Nb5Mo4Pt in No. 123 was studied in r2SCAN (remark: metallic, and in good metals electrons carry most of the heat), where its bulk over shear modulus equals 3.20, its longitudinal sound speed equals 5.55 km/s, its transverse sound speed equals 2.61 km/s, its mean sound speed equals 2.94 km/s, its Debye temperature equals 342 K and its minimum lattice thermal conductivity equals 0.92 W/(m K).

Within r2SCAN, Sr3ZnRu2O9 in No. 164 is found to have a bulk over shear modulus of 2.09, a longitudinal sound speed of 6.59 km/s, a transverse sound speed of 3.56 km/s, a mean sound speed of 3.97 km/s, a Debye temperature of 513 K and a minimum lattice thermal conductivity of 1.4 W/(m K).

LaVSe3 in No. 62 was studied in r2SCAN, where its bulk over shear modulus equals 1.72, its longitudinal sound speed equals 4.66 km/s, its transverse sound speed equals 2.66 km/s, its mean sound speed equals 2.96 km/s, its Debye temperature equals 311 K and its minimum lattice thermal conductivity equals 0.69 W/(m K).

Within r2SCAN, Hf4Ir7Ge6 in No. 229 (remark: metallic, and in good metals electrons carry most of the heat) is found to have a bulk over shear modulus of 2.13, a longitudinal sound speed of 4.86 km/s, a transverse sound speed of 2.61 km/s, a mean sound speed of 2.91 km/s, a Debye temperature of 345 K and a minimum lattice thermal conductivity of 0.89 W/(m K).

Within r2SCAN, Sc2Te in No. 62 (remark: metallic, and in good metals electrons carry most of the heat) is found to have a bulk over shear modulus of 1.71, a longitudinal sound speed of 5.04 km/s, a transverse sound speed of 2.89 km/s, a mean sound speed of 3.21 km/s, a Debye temperature of 333 K and a minimum lattice thermal conductivity of 0.73 W/(m K).

Within r2SCAN, Cu4PbP10 in No. 160 is found to have a bulk over shear modulus of 1.44, a longitudinal sound speed of 5.74 km/s, a transverse sound speed of 3.44 km/s, a mean sound speed of 3.81 km/s, a Debye temperature of 428 K and a minimum lattice thermal conductivity of 1.0 W/(m K).

Ag(C6H6N4)(PF6) in No. 2 was studied in r²SCAN+rVV10, where its bulk over shear modulus equals 2.48, its longitudinal sound speed equals 4.00 km/s, its transverse sound speed equals 2.05 km/s, its mean sound speed equals 2.29 km/s, its Debye temperature equals 311 K and its minimum lattice thermal conductivity equals 0.94 W/(m K).

Sc4CoRh3 in P4/mmm was studied in r2SCAN (remark: metallic, and in good metals electrons carry most of the heat), where its bulk over shear modulus equals 2.15, its longitudinal sound speed equals 5.60 km/s, its transverse sound speed equals 3.00 km/s, its mean sound speed equals 3.35 km/s, its Debye temperature equals 394 K and its minimum lattice thermal conductivity equals 1.0 W/(m K).

La3Y2Ag3 in No. 71 was studied in r2SCAN (remark: metallic, and in good metals electrons carry most of the heat), where its bulk over shear modulus equals 2.50, its longitudinal sound speed equals 3.38 km/s, its transverse sound speed equals 1.73 km/s, its mean sound speed equals 1.93 km/s, its Debye temperature equals 187 K and its minimum lattice thermal conductivity equals 0.40 W/(m K).

Within r2SCAN, MnAmOTe2 in C2/m (remark: metallic, and in good metals electrons carry most of the heat) is found to have a bulk over shear modulus of 2.46, a longitudinal sound speed of 3.25 km/s, a transverse sound speed of 1.67 km/s, a mean sound speed of 1.87 km/s, a Debye temperature of 198 K and a minimum lattice thermal conductivity of 0.46 W/(m K).

Mg2Mn2Ta2O9 in No. 165 was studied in r²SCAN+U, where its bulk over shear modulus equals 2.33, its longitudinal sound speed equals 6.24 km/s, its transverse sound speed equals 3.26 km/s, its mean sound speed equals 3.64 km/s, its Debye temperature equals 484 K and its minimum lattice thermal conductivity equals 1.4 W/(m K).

In2(SO4)3·5H2O in No. 2 was studied in r²SCAN+rVV10, where its bulk over shear modulus equals 1.86, its longitudinal sound speed equals 4.36 km/s, its transverse sound speed equals 2.44 km/s, its mean sound speed equals 2.72 km/s, its Debye temperature equals 369 K and its minimum lattice thermal conductivity equals 1.1 W/(m K).